Calculated properties

| compound | space group | theory | result |
|---|---|---|---|
| ZnHg5STe5 | P3m1 | PBEsol+U | conventional cell volume (Z = 1) 381.7 Å³ |
| RbBC | P63/mmc | DFT-PBEsol | conventional cell volume (Z = 2) 75.25 Å³; volume per atom 12.54 Å³ |
| Pd2Ba3O4Br2 | I4/mmm | r²SCAN+rVV10 | conventional cell volume (Z = 2) 430.5 Å³; volume per atom 19.57 Å³ |
| In2PAs | P-4m2 | PBEsol+D3 | conventional cell volume 107.1 Å³; number of atoms in the cell 4 |
| SnLaMg | P4/nmm | DFT-r2SCAN | conventional cell volume 170.9 Å³; number of formula units Z 2 |
| V2NaRbO6 | P-1 | DFT-r2SCAN | conventional cell volume 324.4 Å³; number of atoms in the cell 20; volume per atom 16.22 Å³ |
| Ba2SnWS6 | Pmn21 | DFT-r2SCAN | conventional cell volume (Z = 2) 520.9 Å³ |
| SiSn | Pm-3m | DFT-PBEsol | conventional cell volume (2 atoms) 41.15 Å³ |
| InNd4SbS9 | P43212 | r²SCAN+D4 | conventional cell volume (120 atoms) 2884 Å³ |
| Cs2LuAgF6 | Fm-3m | DFT-PBEsol | conventional cell volume (40 atoms) 756.6 Å³ |
| YKTe2 | R-3m | r²SCAN+rVV10 | conventional cell volume (hexagonal axes, 12 atoms) 419.4 Å³ |
| Sc3Te2Se2 | C2/m | r²SCAN+rVV10 | conventional cell volume (14 atoms) 358.5 Å³ |
| TiAlAgSe4 | I-4 | DFT-PBEsol | conventional cell volume 352.0 Å³; number of formula units Z 2 |
| D022 niobium trialuminide | - | DFT-PBEsol | conventional cell volume (8 atoms) 125.3 Å³; volume per atom 15.66 Å³ |
| MoAl2Sr3O9 | P-3m1 | DFT-r2SCAN | conventional cell volume (15 atoms) 169.9 Å³ |
| Li2GeWS6 | R3 | PET-MAD-S 1.6 (machine-learned potential) | conventional cell volume (hexagonal axes, 30 atoms) 573.7 Å³ |
| NbIr3 | Pm-3m | DFT-r2SCAN | conventional cell volume 59.28 Å³; number of formula units Z 1 |
| FeLaSi2 | R-3m | DFT-PBEsol | conventional cell volume (hexagonal axes, 12 atoms) 211.7 Å³; volume per atom 17.64 Å³ |
| MgCrSi4O10 | P4/ncc | SevenNet-0 (machine-learned potential) | conventional cell volume (Z = 4) 801.2 Å³; volume per atom 12.52 Å³ |
| potassium hexafluoroplatinate(V) | R-3 | DFT-PBEsol | conventional cell volume (hexagonal axes, 24 atoms) 353.0 Å³ |
| CuPN2 | I-42d | TM | conventional cell volume (16 atoms) 152.7 Å³ |
| iron platinum | R-3m | PET-OMat-S (machine-learned potential) | conventional cell volume (hexagonal axes) 84.38 Å³; number of atoms in the cell 6; volume per atom 14.06 Å³ |
| TiZr2NbN2 | Amm2 | DFT-r2SCAN | conventional cell volume 174.2 Å³; number of atoms in the cell 12 |
| Ag4AuBi | C2 | PET-OMat-S (machine-learned potential) | conventional cell volume 239.7 Å³; number of atoms in the cell 12 |
| Ta2NbPd | P4/mmm | DFT-PBEsol | conventional cell volume (Z = 1) 66.91 Å³ |
| Cd2ZnSe3 | Imm2 | DFT-r2SCAN | conventional cell volume 319.8 Å³; number of formula units Z 2; volume per atom 26.65 Å³ |
| Nb8TeS3 | I4mm | HSE06+D3(BJ) | conventional cell volume 409.3 Å³; number of formula units Z 2 |
| Zr2Ge2TeSe | P4mm | DFT-PBEsol | conventional cell volume 120.3 Å³; number of formula units Z 1 |
| PbVS2 | P63/mmc | PET-OMAD-S (machine-learned potential) | conventional cell volume 155.2 Å³; number of formula units Z 2 |
| Ti4MoCN4 | Imm2 | DFT-PBE | conventional cell volume 195.8 Å³; number of atoms in the cell 20; volume per atom 9.789 Å³ |
| ZnMg3Ca | P21/m | DFT-r2SCAN | conventional cell volume (Z = 2) 243.2 Å³ |
| monoclinic Ga2S3 | Cc | DFT-r2SCAN | conventional cell volume (Z = 4) 439.4 Å³; volume per atom 21.97 Å³ |